orthorhombic Pd2Zr3N (Cmmm, orthorhombic) | r2SCAN | principal component of the electric field gradient at the nitrogen site: 1.45 ×10²¹ V/m² | (Vxx − Vyy)/Vzz at the N site: 0.76 | magnitude of the N quadrupole coupling constant: 0.715 MHz | highest N NQR frequency: 0.671 MHz
orthorhombic ZnTmCsTe3 (Cmcm, orthorhombic) | r2SCAN+rVV10 | principal component of the electric field gradient at the cesium site: 4.05 ×10²¹ V/m² | (Vxx − Vyy)/Vzz at the Cs site: 0.34 | magnitude of the Cs quadrupole coupling constant: 0.336 MHz | highest Cs NQR frequency: 0.071 MHz | principal component of the electric field gradient at the zinc site: -2.60 ×10²¹ V/m² | (Vxx − Vyy)/Vzz at the Zn site: 0.58
monoclinic RhAg2TlF8 (P2/m, monoclinic) | r2SCAN | principal component of the electric field gradient at the thallium site: 31.4 ×10²¹ V/m² | (Vxx − Vyy)/Vzz at the Tl site: 0.69 | principal component of the electric field gradient at the silver site: -4.46 ×10²¹ V/m² | (Vxx − Vyy)/Vzz at the Ag site: 0.88 | principal component of the electric field gradient at the rhodium site: -10.5 ×10²¹ V/m² | (Vxx − Vyy)/Vzz at the Rh site: 0.40
cubic Cu6TlO8Br (Fm-3m, cubic) | r2SCAN | principal component of the electric field gradient at the thallium site: 3.05 ×10²¹ V/m² | (Vxx − Vyy)/Vzz at the Tl site: 0.14 | principal component of the electric field gradient at the copper site: -6.90 ×10²¹ V/m² | (Vxx − Vyy)/Vzz at the Cu site: 0.20 | magnitude of the Cu quadrupole coupling constant: 36.7 MHz | highest Cu NQR frequency: 18.5 MHz
hexagonal actinium chloride (P63/m, hexagonal) | r2SCAN+rVV10 | principal component of the electric field gradient at the actinium site: -6.07 ×10²¹ V/m² | (Vxx − Vyy)/Vzz at the Ac site: 0.00 | principal component of the electric field gradient at the chlorine site: -3.38 ×10²¹ V/m² | (Vxx − Vyy)/Vzz at the Cl site: 0.44 | magnitude of the Cl quadrupole coupling constant: 6.67 MHz | highest Cl NQR frequency: 3.44 MHz
tetragonal Au7PdSr2 (P-4m2, tetragonal) | r2SCAN | principal component of the electric field gradient at the strontium site: 4.02 ×10²¹ V/m² | (Vxx − Vyy)/Vzz at the Sr site: 0.13 | magnitude of the Sr quadrupole coupling constant: 29.7 MHz | highest Sr NQR frequency: 4.94 MHz | principal component of the electric field gradient at the palladium site: 5.42 ×10²¹ V/m² | (Vxx − Vyy)/Vzz at the Pd site: 0.00
K2Ti2O5 (C2/m) | r2SCAN | principal component of the electric field gradient at the potassium site: -2.46 ×10²¹ V/m² | (Vxx − Vyy)/Vzz at the K site: 0.70 | magnitude of the K quadrupole coupling constant: 3.59 MHz | highest K NQR frequency: 1.94 MHz | principal component of the electric field gradient at the titanium site: -1.80 ×10²¹ V/m² | (Vxx − Vyy)/Vzz at the Ti site: 0.06
monoclinic IrNi2Co (P2/m, monoclinic) | r2SCAN | principal component of the electric field gradient at the cobalt site: 4.22 ×10²¹ V/m² | magnitude of the Co quadrupole coupling constant: 42.8 MHz | highest Co NQR frequency: 9.11 MHz